monoclinic K2PbHfSe4 (P2/m) | PET-OMat-S (machine-learned potential) | unit-cell volume 236.5 Å³ | number of formula units Z 1
orthorhombic Y2PdAg (Amm2) | r²SCAN | cell volume V (Z = 2) 187.5 Å³ | volume per atom 23.43 Å³
trigonal SnHfSSe3 (P3m1) | PET-OMat-S+D3(BJ) (machine-learned potential) | volume of the conventional unit cell 145.0 Å³ | number of atoms in the cell 6
trigonal ordered Sr0.5Ca0.5O (P-3m1) | rigid-ion Morse (force field) | volume of the unit cell 122.7 Å³ | number of atoms in the cell 8 | volume per atom 15.34 Å³
monoclinic SrZn2F6 (C2/m) | r²SCAN | volume of the conventional unit cell (18 atoms) 264.5 Å³
Zn3Mo4S8Cl6 (P312) | r2SCAN+rVV10 | unit cell volume 429.0 Å³ | number of formula units Z 1
tetragonal Ta2MoGa (P4/mmm) | HSEsol | unit cell volume 64.71 Å³ | number of formula units Z 1
RbBiOTe (R3m) | GGA-PBEsol | unit cell volume (hexagonal axes, 12 atoms) 316.7 Å³ | volume per atom 26.39 Å³
hexagonal NiAuO2 (P6_3/mmc) | r2SCAN+rVV10 | cell volume 90.00 Å³ | number of formula units Z 2
monoclinic Tl2Cd2Hf3S9 (C2/m) | r2SCAN+rVV10 | cell volume V 719.0 Å³ | number of atoms in the cell 32
trigonal TiZr2O6 (P-3m1) | GGA-PBEsol | cell volume 92.03 Å³ | number of formula units Z 1 | volume per atom 10.23 Å³
cubic Re4Fe7RhSi4 (P-43m) | MACE-MPA-0 (machine-learned potential) | cell volume V (16 atoms) 193.2 Å³ | volume per atom 12.08 Å³
orthorhombic La2OSeCl2 (Pmc2_1) | r²SCAN | unit-cell volume 286.3 Å³ | number of atoms in the cell 12 | volume per atom 23.86 Å³
L21 Co2FeAl | GGA-PBEsol | volume of the unit cell (Z = 4) 179.6 Å³
trigonal SrCaAu2In2 (P-3m1) | r²SCAN | cell volume (6 atoms) 154.6 Å³
AgNi2IO6 (R3) | PET-OMat-S (machine-learned potential) (remark: not the ground state) | cell volume V (hexagonal axes) 358.9 Å³ | number of atoms in the cell 30 | volume per atom 11.96 Å³
trigonal Hf2SnS5Se (P3m1) | rev-vdW-DF2 | cell volume V 205.1 Å³ | number of formula units Z 1 | volume per atom 22.78 Å³
corundum-type Mg4Ta2O9 (P-3c1) | r²SCAN | unit cell volume (Z = 2) 322.3 Å³
tetragonal TaZrC2 (P4/mmm) | GGA-PBE | volume of the unit cell 48.14 Å³ | number of atoms in the cell 4
tetragonal ScAl4N5 (I-4m2) | LDA | cell volume 219.3 Å³ | number of formula units Z 2
tetragonal MgSc2Rh (P4/mmm) | HSE12s | volume of the conventional unit cell (4 atoms) 79.34 Å³ | volume per atom 19.83 Å³
ScAgS2 (C2) | PET-OMAD-S (machine-learned potential) | cell volume V (8 atoms) 151.4 Å³ | volume per atom 18.93 Å³
TaNiB2 (Pnma) | r²SCAN | unit cell volume (16 atoms) 151.5 Å³
BaGa2GeTe5 (Pc) | r²SCAN | unit-cell volume (72 atoms) 2490 Å³ | volume per atom 34.59 Å³